Simulation summary

BaMgZn₁₂ [Fm3̄c] by r2SCAN meta-GGA -> volume of the conventional unit cell 1863 Å³, number of formula units Z 8, volume per atom 16.63 Å³
MoCrC2Se2 [P2/m] by SevenNet-0 (machine-learned potential) -> unit cell volume 88.08 Å³, number of formula units Z 1, volume per atom 14.68 Å³
CsGeBiI6 [P-31c] by DFT (PBEsol) -> volume of the conventional unit cell (Z = 2) 884.0 Å³
antifluorite magnesium stannide by DFT (PBEsol) -> unit-cell volume 305.6 Å³, number of formula units Z 4
K3Mg2CdCl9 [P-3m1] by r²SCAN+rVV10 -> unit cell volume (15 atoms) 377.4 Å³, volume per atom 25.16 Å³
Zn6HgTe7 [R3m] by Stillinger-Weber (force field) -> conventional cell volume (hexagonal axes, Z = 3) 1222 Å³
CsYHgSe3 [Cmcm] by DFT (PBEsol) -> volume of the conventional unit cell 730.3 Å³, number of atoms in the cell 24
Hf₂TiGe₂ [P4/mbm] by SevenNet-l3i5 (machine-learned potential) -> volume of the conventional unit cell (Z = 2) 182.2 Å³
V₂MoRu [Fm3̄m] by PET-OMAD-S (machine-learned potential) -> volume of the unit cell 215.9 Å³, number of atoms in the cell 16
Rb3Al2Si2 [I4/mmm] by r²SCAN+rVV10 -> cell volume (Z = 2) 532.8 Å³
BaAlGeH [P3̄m1] by r²SCAN+rVV10 -> unit-cell volume 171.8 Å³, number of atoms in the cell 8, volume per atom 21.47 Å³
Nb3B4 [Immm] by PET-OMAD-S (machine-learned potential) -> volume of the unit cell (14 atoms) 144.2 Å³
HfPo2Te3 [Cmcm] by rev-vdW-DF2 -> unit cell volume 838.3 Å³, number of formula units Z 4, volume per atom 34.93 Å³
Ca₃CrN₄ [P4̄2₁c] by r2SCAN meta-GGA -> cell volume V 218.2 Å³, number of atoms in the cell 16
Sr₂LaNbO₆ [Pmm2] by DFT (PBEsol) -> unit cell volume 171.1 Å³, number of atoms in the cell 10
AgRu₇ [P4/mmm] by HSE06 hybrid DFT -> unit cell volume (8 atoms) 110.4 Å³